Calculated properties

1. K4STe (R-3m): HSE conventional cell volume (hexagonal axes) 716.4 Å³, number of formula units Z 3
2. ordered PbS0.4Se0.6 (R-3m): GGA-PBE cell volume V (hexagonal axes) 864.5 Å³, number of atoms in the cell 30
3. CsCdClI2 (Pmmm): PET-OMat-S (machine-learned potential) conventional cell volume 196.2 Å³, number of formula units Z 1, volume per atom 39.24 Å³
4. Zn2SSe (R3m): optB88-vdW unit cell volume (hexagonal axes, 12 atoms) 265.9 Å³
5. ThSnTe (P4/nmm): r2SCAN+rVV10 conventional cell volume 177.2 Å³, number of atoms in the cell 6, volume per atom 29.54 Å³
6. GeSiSe3 (P-31m): r2SCAN+rVV10 unit cell volume 233.4 Å³, number of atoms in the cell 10
7. CaYPd4Au2 (P4/mmm): r²SCAN unit-cell volume 141.4 Å³, number of atoms in the cell 8
8. Zr3VIn2C2 (P3m1): vdW-DF3-opt1 unit cell volume 134.4 Å³, number of atoms in the cell 8, volume per atom 16.80 Å³